PET-OMat-S (machine-learned potential) run on tungsten trisulphide [No. 221] finished: unit cell volume (4 atoms) = 102.7 Å³
SevenNet-l3i5+D3(BJ) (machine-learned potential) run on CaAl2Si2-type BaCd2As2 finished: unit-cell volume (Z = 1) = 136.1 Å³, volume per atom = 27.23 Å³
PET-MAD-S 1.6 (machine-learned potential) run on 312 MAX phase Ti3C2Ge finished: conventional cell volume = 148.2 Å³, number of atoms in the cell = 12
DFT (PBEsol) run on Lu2SSe2 [Imm2] (remark: doubtful: it relaxed to a cell whose proportions differ from the given one's by over 8%) finished: conventional cell volume = 256.3 Å³, number of atoms in the cell = 10, volume per atom = 25.63 Å³
r2SCAN meta-GGA run on Pd6Pt3Cu [P21/m] finished: unit cell volume = 294.0 Å³, number of formula units Z = 2
MS-B86bl run on ScAgTe2 [P-421m] finished: unit cell volume (Z = 2) = 214.6 Å³
r2SCAN meta-GGA run on Ge1 Li4 O5 [No. 31] finished: unit cell volume (20 atoms) = 167.4 Å³
PET-OMat-S (machine-learned potential) run on barium indium tantalate [No. 123] finished: cell volume (Z = 1) = 149.1 Å³
optB88-vdW run on ZrSSe [P-3m1] finished: cell volume (6 atoms) = 146.8 Å³, volume per atom = 24.46 Å³
r2SCAN meta-GGA run on TiTaCr4 [F-43m] finished: cell volume V = 322.3 Å³, number of atoms in the cell = 24
rVV10 run on 1T-titanium diselenide finished: unit cell volume = 67.20 Å³, number of formula units Z = 1
DFT (PBEsol) run on C2 Mo3 N2 Zr1 [No. 12] finished: unit cell volume (16 atoms) = 169.9 Å³
r2SCAN meta-GGA run on Rb2PdCl4 [I4/mmm] finished: volume of the conventional unit cell = 399.8 Å³, number of formula units Z = 2
r²SCAN+rVV10 run on Sb2 Sn2 Zn1 [No. 141] finished: cell volume V = 637.4 Å³, number of atoms in the cell = 20
PET-MAD-S 1.6 (machine-learned potential) run on Au1 Cu1 La1 Pt1 [No. 36] finished: cell volume V = 321.5 Å³, number of formula units Z = 4, volume per atom = 20.09 Å³
DFT (PBE) run on Al4As3Sb [Cm] finished: volume of the conventional unit cell = 401.8 Å³, number of formula units Z = 2